First-principles data

At the hybrid DFT (HSE06) level, LiPbLuF₆ [P6̄, hexagonal] shows a formation enthalpy of -3.30 eV per atom. At the r2SCAN+rVV10 level, BaFeON [Cmcm, orthorhombic] shows a formation enthalpy of -1.47 eV per atom. At the DFT (r2SCAN) level, LiZnVO₄ [Pc, monoclinic] shows a formation enthalpy of -2.29 eV per atom. According to DFT (r2SCAN), LiNiSi₂ [Fm3̄m, cubic] has a formation enthalpy of -0.09 eV per atom. At the DFT (r2SCAN) level, Ca3Ga2P4 [C2/c] shows a formation enthalpy of -1.05 eV per atom. According to r2SCAN+rVV10, La₃YSb₂ [P4̄m2, tetragonal] has a formation enthalpy of -1.02 eV per atom. At the DFT (r2SCAN) level, Hf₃Sn [Pm3̄m, cubic] shows a formation enthalpy of -0.27 eV per atom. According to MACE-MPA-0 (machine-learned potential), InB₂N₂P [P3m1, trigonal] has a formation enthalpy of -0.10 eV per atom. According to DFT (r2SCAN), Ti₅FeSb₂ [I4/mcm, tetragonal] has a formation enthalpy of -0.44 eV per atom. At the DFT-PBEsol level, L12 Ni₃Si shows a formation enthalpy of -0.53 eV per atom. Measurements on it find a formation enthalpy of -149.1 kJ/mol, or -0.3863 eV/atom (298 K). At the DFT (r2SCAN) level, Li₂Ba [I4₁/amd, tetragonal] shows a formation enthalpy of 0.06 eV per atom. At the DFT (r2SCAN) level, Sc₂PC₂ [I4/mmm, tetragonal] shows a formation enthalpy of -0.59 eV per atom. At the DFT-PBE level, Cu4O3 [I41/amd] shows a formation enthalpy of -0.49 eV per atom. At the DFT (r2SCAN) level, LiAl₁₁P₁₀Te₂ [P1, triclinic] shows a formation enthalpy of -0.70 eV per atom. At the DFT (r2SCAN) level, Zr2Rh [Fddd] shows a formation enthalpy of -0.58 eV per atom. At the DFT (r2SCAN) level, UAsSe [P4/nmm, tetragonal] shows a formation enthalpy of -1.34 eV per atom. At the DFT (r2SCAN) level, zinc-blende AlAs shows a formation enthalpy of -0.63 eV per atom. When it is measured, the formation enthalpy is -27.8 kcal/mol (298 K). According to hybrid DFT (HSE06), Sm₄MnFe₃O₁₂ [P2₁/c, monoclinic] has a formation enthalpy of -2.74 eV per atom. At the hybrid DFT (HSE06) level, AuScO₂ [R3̄m, rhombohedral] shows a formation enthalpy of -2.32 eV per atom. At the vdW-DF-cx level, γ-CuBr [F4̄3m, cubic] shows a formation enthalpy of -0.20 eV per atom. Measurements on it find a formation enthalpy of -104.6 kJ/mol (298 K). According to DFT (r2SCAN), LiSrFe₄Si₄ [P4/mmm, tetragonal] has a formation enthalpy of -0.15 eV per atom. According to DFT (r2SCAN), Rb2PdSb2 [Cmcm] has a formation enthalpy of -0.59 eV per atom. According to r2SCAN+U, NiMn₂O₄ [Fdd2, orthorhombic] has a formation enthalpy of -1.74 eV per atom. According to DFT (r2SCAN), Rb2CuCl6 [C2/c] has a formation enthalpy of -1.25 eV per atom. According to DFT (r2SCAN), Sr₃Sc₂P₄ [C2/c, monoclinic] has a formation enthalpy of -1.41 eV per atom. At the DFT (r2SCAN) level, Ba₆InN₂ [P6̄m2, hexagonal] shows a formation enthalpy of -0.53 eV per atom. At the DFT (r2SCAN) level, Ti₄N₅ [I4/m, tetragonal] shows a formation enthalpy of -1.73 eV per atom. According to DFT-PBEsol, MoB₂ [P6₃/mmc, hexagonal] has a formation enthalpy of -0.37 eV per atom. As measured, MoB2 (phase not stated) has a formation enthalpy of -23 kcal/mol (298 K). According to r2SCAN+rVV10, Si(OH)₄ [I4₁/a, tetragonal] has a formation enthalpy of -1.67 eV per atom. In the lab, Si(OH)4 (phase not stated) shows a formation enthalpy of -340.6 kcal/mol (298 K). At the DFT (r2SCAN) level, Ni₆Ge₂As [P6̄2m, hexagonal] shows a formation enthalpy of -0.25 eV per atom. At the DFT (r2SCAN) level, Ti₂HgC [P6₃/mmc, hexagonal] shows a formation enthalpy of -0.68 eV per atom. At the r2SCAN+rVV10 level, Ba₂SrO₃ [I4/mmm, tetragonal] shows a formation enthalpy of -2.87 eV per atom.